At the HSE06+D3 level, hafnium tungsten oxide (HfWO5) (P-1, No. 2) shows a unit-cell volume (Z = 2) of 177.4 Å³.
At the DFT-PBEsol level, NiIn2 intermetallic (Fm-3m, No. 225) shows a unit-cell volume of 230.4 Å³ and a number of atoms in the cell of 12.
According to DFT-r2SCAN, Y3ScIr4 (P4/mmm) has a unit-cell volume (Z = 1) of 152.2 Å³.
According to DFT-PBEsol, 3R-cuprous aluminate has a unit-cell volume (hexagonal axes) of 119.1 Å³ and a number of formula units Z of 3.
At the DFT-r2SCAN level, LiAg2La3O6 (C2/m) shows a unit-cell volume (Z = 2) of 456.5 Å³.
According to DFT-PBEsol, NbN (P63mc) has a unit-cell volume of 51.55 Å³ and a number of atoms in the cell of 4.
At the DFT-r2SCAN level, TaMo3 intermetallic (Fm-3m, No. 225) shows a unit-cell volume (16 atoms) of 257.8 Å³.
According to optB88-vdW, TiPd intermetallic (P4/nmm, No. 129) has a unit-cell volume of 63.36 Å³, a number of atoms in the cell of 4 and a volume per atom of 15.84 Å³.
According to DFT-PBEsol, Cd3SeTe2 (P-3m1, No. 164) has a unit-cell volume (6 atoms) of 152.9 Å³.
At the PET-MAD-S 1.6 (machine-learned potential) level, TiCu3AgAl intermetallic (Amm2, No. 38) shows a unit-cell volume of 164.5 Å³ and a number of atoms in the cell of 12.
At the MACE-MPA-0 (machine-learned potential) level, MgIn2GeO6 (P-6m2, No. 187) shows a unit-cell volume (10 atoms) of 123.2 Å³.
According to r2SCAN+D3(BJ), PdAu2Zn2 intermetallic (R-3m, No. 166) has a unit-cell volume (hexagonal axes) of 227.3 Å³ and a number of atoms in the cell of 15.
At the DFT-PBEsol level, Cd5S2Se3 (R-3m) shows a unit-cell volume (hexagonal axes) of 636.2 Å³ and a number of formula units Z of 3.
At the PET-OMat-S (machine-learned potential) level, cubic perovskite lead metastannate shows a unit-cell volume of 70.30 Å³ and a number of formula units Z of 1.
According to DFT-HSE06, Sc6Bi3SbTe2 (C2) has a unit-cell volume of 624.3 Å³ and a number of atoms in the cell of 24.
At the DFT-r2SCAN level, lithium zinc oxide (Li2ZnO2) (P-4m2, No. 115) shows a unit-cell volume (Z = 1) of 47.05 Å³ and a volume per atom of 9.410 Å³.
At the MS1 level, GaAl3As3Bi (Pmm2, No. 25) shows a unit-cell volume of 202.0 Å³ and a number of atoms in the cell of 8.
At the OFR2 level, V2In intermetallic (I4/mmm, No. 139) shows a unit-cell volume of 93.88 Å³, a number of atoms in the cell of 6 and a volume per atom of 15.65 Å³.
According to DFT-r2SCAN, Sr2PdZn3 intermetallic (Fmmm, No. 69) has a unit-cell volume of 1175 Å³, a number of formula units Z of 8 and a volume per atom of 24.48 Å³.
According to PBEsol+D3, KNaSrCaBr6 (R3, No. 146) has a unit-cell volume (hexagonal axes) of 980.7 Å³, a number of formula units Z of 3 and a volume per atom of 32.69 Å³.
At the DFT-r2SCAN level, YTi2InC (P4/mmm) shows a unit-cell volume of 89.40 Å³ and a number of atoms in the cell of 5.
According to BEEF-vdW, SrYPt2Zn2 (P-3m1) has a unit-cell volume of 135.5 Å³, a number of atoms in the cell of 6 and a volume per atom of 22.59 Å³.
At the DFT-PBE level, MgCdTe2 (P3m1) shows a unit-cell volume of 141.5 Å³ and a number of formula units Z of 1.
At the DFT-PBEsol level, TiNb intermetallic (I41/amd, No. 141) shows a unit-cell volume (Z = 8) of 271.2 Å³.